Computed values

[SevenNet-l3i5 (machine-learned potential)] ZnWO4 (I41/a): volume of the conventional unit cell = 284.7 Å³, number of atoms in the cell = 24, volume per atom = 11.86 Å³
[DFT-HSE06] HfSe₂ (Pca2₁): conventional cell volume = 274.3 Å³, number of atoms in the cell = 12
[optPBE-vdW] Hg₃MgSe₂Te₂ (R3m): unit cell volume (hexagonal axes, 24 atoms) = 797.7 Å³
[DFT-r2SCAN] TiO₂ (Pbca): unit cell volume (Z = 24) = 682.6 Å³, volume per atom = 9.480 Å³
[mBEEF] V₂MoCr (F-43m): unit cell volume (16 atoms) = 209.2 Å³
[SOGGA] Y₃Rh₂Ag (P4/mmm): unit-cell volume = 122.3 Å³, number of atoms in the cell = 6
[DFT-PBE] K3CuO2 (P42/mnm): unit cell volume = 264.2 Å³, number of atoms in the cell = 12, volume per atom = 22.02 Å³
[DFT (LDA)] CsCl-type TiRu: unit cell volume = 27.55 Å³, number of formula units Z = 1
[DFT-r2SCAN] CuGeF₄ (C2/c): cell volume V = 324.7 Å³, number of formula units Z = 4
[DFT-r2SCAN] ScZr₂P₂ (P4/mbm): cell volume (Z = 2) = 179.3 Å³
[TM] Y₃PbC (Pm-3m): unit-cell volume (5 atoms) = 116.4 Å³
[optB88-vdW] Cr₂SnGe₃ (Amm2): unit-cell volume (12 atoms) = 188.1 Å³
[GFN1-xTB (tight binding)] SiC7 (P-43m): unit-cell volume (Z = 1) = 55.68 Å³
[r2SCAN+U] SrBiFeTiO₆ (Pc): volume of the conventional unit cell (Z = 2) = 245.0 Å³, volume per atom = 12.25 Å³
[PET-MAD-S 1.6 (machine-learned potential)] IrAlCu₆ (P4/mmm): unit cell volume = 97.40 Å³, number of formula units Z = 1
[DFT-PBE] RbTlSe2 (I-42d): unit cell volume (16 atoms) = 603.7 Å³, volume per atom = 37.73 Å³
[SevenNet-l3i5 (machine-learned potential)] ZrTa (Cmmm): volume of the unit cell = 81.30 Å³, number of formula units Z = 2, volume per atom = 20.32 Å³
[DFT-r2SCAN] TaNb₂Ir (P4₂/mmc): conventional cell volume = 136.3 Å³, number of atoms in the cell = 8, volume per atom = 17.04 Å³
[MACE-MPA-0 (machine-learned potential)] BiSb₂As₅Te₆ (Pm): conventional cell volume = 410.2 Å³, number of atoms in the cell = 14
[PET-OMAD-S (machine-learned potential)] TaMoCN (Cm): unit cell volume (Z = 2) = 83.55 Å³, volume per atom = 10.44 Å³
[r2SCAN+rVV10] HfTiNi (Pnma): volume of the conventional unit cell = 195.4 Å³, number of atoms in the cell = 12
[vdW-DF] Cd₄HgSe₂Te₃ (R3m): volume of the unit cell (hexagonal axes) = 1048 Å³, number of formula units Z = 3
[DFT-r2SCAN] Cd₇Sn₃ (C2/m): volume of the conventional unit cell = 473.3 Å³, number of atoms in the cell = 20
[PET-OMAD-S (machine-learned potential)] Pt₅In (Cmmm): unit-cell volume (Z = 2) = 187.2 Å³